With optB88-vdW, we obtain for orthorhombic LaTaO4 (remark: doubtful: it includes the strain energy of another functional's geometry) an E − E(Pbca) of -14.20 meV/atom.